When a sheet of molybdenum ditelluride (bilayer, one layer rotated by 180°, Te directly above Te) is calculated with HSE06@PBE (remark: doubtful: the step to a band edge, which was taken from another method's bands, may not hold here), the ionization potential is 4.98 eV.
We ran r2SCAN+rVV10 on the (010) surface of BN (Fmm2) and found that its surface ionization energy is 5.90 eV.
When a (110)-oriented cadmium oxide surface (F-43m, No. 216) (t_film = 14.2 Å) is calculated with DFT (r2SCAN), the surface ionization energy is 5.86 eV.
When a (001) film of lead selenide (t ≈ 9 Å, outermost Pb atoms replaced with Sr) is calculated with DFT (PBEsol), the ionization potential is 4.13 eV.
We ran AM05 on a (100)-oriented Ba2CaB2O6 surface (C2/m, No. 12) (t_film = 8.4 Å) and found that its surface ionization energy is 3.54 eV.
We ran hybrid DFT (HSE06) on a sheet of MoW3Te8 (remark: doubtful: the step to a band edge, which was taken from another method's bands, may not hold here) and found that its ionization potential is 5.05 eV.
We ran PBE+D3(BJ) on a sheet of As2O3 (Fdd2) (1 layer) and found that its surface ionization energy is 6.07 eV.
When a (11-20)-oriented Cd2PCl surface (P3m1, No. 156) (t_film = 4.3 Å) is calculated with PBE+D3(BJ), the surface ionization energy is 5.67 eV.
When a (11-20)-oriented Al2NP surface (P3m1, No. 156) (t_film = 5.2 Å) is calculated with SCAN, the surface ionization energy is 5.61 eV.
We ran HSE06@PBE on a sheet of Hf3ZrSe8 (C2/m, No. 12) (2 monolayers) and found that its surface ionization energy is 5.98 eV.
We ran DFT (r2SCAN) on a (01-12)-oriented rhodium(III) oxide surface (R-3c, No. 167) and found that its surface ionization energy is 5.01 eV.
We ran HSE06@PBE on a (001)-oriented NaO3Br surface (P2_13, No. 198) (t_film = 13.3 Å) and found that its surface ionization energy is 7.91 eV.